DFT results

Q: What does r2SCAN meta-GGA give for CaGa$_{2}$S$_{4}$ (No. 87) (remark: doubtful)?
A: The reciprocal of the direction-averaged inverse hole effective mass is 0.829 m_0.

Q: What does r2SCAN meta-GGA give for CdB$_{2}$O$_{4}$ (No. 66) (remark: doubtful)?
A: The reciprocal of the direction-averaged inverse hole effective mass is 1.747 m_0.

Q: What does DFT (PBEsol) give for K2PtS2 (Cmc21) (remark: doubtful)?
A: The reciprocal of the direction-averaged inverse hole effective mass is 1.839 m_0.

Task: estimate the TASK result for Sr$_{2}$ScAgO$_{6}$ (No. 225) (remark: doubtful).
Answer: reciprocal of the direction-averaged inverse hole effective mass 1.330 m_0

Q: What does TASK give for CdI2-type HfS$_{2}$ (uniaxial strain ε = -1% along [0001])?
A: The reciprocal of the direction-averaged inverse hole effective mass is 0.909 m_0.

Q: What does DFT-LDA give for CdMnS$_{2}$ (No. 8) ((100) in-plane biaxial strain of -0.5%) (remark: doubtful)?
A: The reciprocal of the direction-averaged inverse hole effective mass is 0.876 m_0.

Q: What does r²SCAN+D3(BJ)-ATM give for Ag$_{2}$SiS$_{3}$ (No. 36)?
A: The reciprocal of the direction-averaged inverse hole effective mass is 1.033 m_0.

Q: What does r²SCAN+D3(BJ) give for HfSn$_{4}$S$_{8}$Se$_{2}$ (No. 12)?
A: The reciprocal of the direction-averaged inverse hole effective mass is 0.486 m_0.

Task: estimate the DFT-LDA result for ZnSiN2 (R3m).
Answer: reciprocal of the direction-averaged inverse hole effective mass 0.704 m_0, Hill shear modulus 93.64 GPa, Hill-averaged Young's modulus 242.6 GPa, C11 345.2 GPa and C12 130.2 GPa

Q: What does r²SCAN+D3(BJ)-ATM give for BaGa2SeSTe2 (Ama2)?
A: The reciprocal of the direction-averaged inverse hole effective mass is 0.635 m_0.

Q: What does optB88-vdW give for ZrPt$_{2}$Se$_{5}$Te (No. 8)?
A: The reciprocal of the direction-averaged inverse hole effective mass is 0.677 m_0.

Q: What does r2SCAN meta-GGA give for ordered Ga$_{2.5}$Al$_{0.5}$BN$_{4}$ (No. 156) (P = 12 GPa)?
A: The reciprocal of the direction-averaged inverse hole effective mass is 0.687 m_0.

Q: What does GLLB-SC give for Zr$_{3}$GeO$_{8}$ (No. 121) (P = 4.5 GPa) (remark: doubtful)?
A: The reciprocal of the direction-averaged inverse hole effective mass is 2.755 m_0.

Task: estimate the AM05 result for ordered AlAs$_{0.2}$Sb$_{0.8}$ (No. 160).
Answer: reciprocal of the direction-averaged inverse hole effective mass 0.191 m_0

Q: What does HSE06 hybrid DFT give for HfZrO4 (Pm) (1 + 1 superlattice) (remark: doubtful)?
A: The reciprocal of the direction-averaged inverse hole effective mass is 2.703 m_0.

Task: estimate the r²SCAN+rVV10 result for C$_{6}$N$_{6}$O$_{3}$ (No. 4) ((001) in-plane biaxial strain of +1.5%) (remark: doubtful).
Answer: reciprocal of the direction-averaged inverse hole effective mass 4.631 m_0

Q: What does r2SCAN meta-GGA give for ScIn$_{3}$Si$_{4}$O$_{14}$ (No. 166)?
A: The reciprocal of the direction-averaged inverse hole effective mass is 1.318 m_0, the Hill shear modulus is 121.3 GPa, the Hill-averaged Young's modulus is 315.3 GPa, the Poisson's ratio (Voigt–Reuss–Hill average) is 0.299, the polycrystalline longitudinal sound velocity is 8.560 km s⁻¹ and the polycrystalline transverse sound velocity is 4.580 km s⁻¹.

Task: estimate the r²SCAN+D3(BJ) result for a two-dimensional crystal of berndtite (SnS$_{2}$) (No. 164) (1 ML).
Answer: reciprocal of the direction-averaged inverse hole effective mass 0.465 m_0

Q: What does TASK give for ordered Cs$_{0.5}$Rb$_{0.5}$MgP (No. 99) (remark: doubtful)?
A: The reciprocal of the direction-averaged inverse hole effective mass is 0.900 m_0.

Q: What does DFT (PBEsol) give for K$_{2}$Cd$_{2}$OSe$_{2}$ (No. 12)?
A: The reciprocal of the direction-averaged inverse hole effective mass is 0.514 m_0, the Hill shear modulus is 13.33 GPa, the Hill-averaged Young's modulus is 34.27 GPa, the highest Γ-point phonon frequency of the simulation cell is 565.8 cm⁻¹, the Poisson's ratio (Voigt–Reuss–Hill average) is 0.285 and the polycrystalline longitudinal sound velocity is 3.118 km s⁻¹.

Task: estimate the DFT (PBEsol) result for ordered K$_{0.5}$Li$_{0.5}$Sn$_{2}$Br$_{5}$ (No. 97) (at the lattice parameters of KLiSn$_{4}$I$_{10}$).
Answer: reciprocal of the direction-averaged inverse hole effective mass 1.788 m_0

Q: What does DFT (PBEsol) give for Ba$_{2}$CrNbO$_{6}$ (No. 225) (uniaxial strain ε = +1.6% along [111]) (remark: not the ground state; doubtful)?
A: The reciprocal of the direction-averaged inverse hole effective mass is 2.793 m_0.

Q: What does HLE16 give for CuCdGaS$_{3}$ (No. 8) (remark: doubtful)?
A: The reciprocal of the direction-averaged inverse hole effective mass is 1.176 m_0.

Q: What does r2SCAN meta-GGA give for anti-K2NiF4-type Ca$_{4}$As$_{2}$O ((100) in-plane biaxial strain of -0.75%)?
A: The reciprocal of the direction-averaged inverse hole effective mass is 0.401 m_0, the E(ε) − E(0) is 1.333 meV atom⁻¹ and the average in-plane stress (tensile positive) is -1.158 GPa.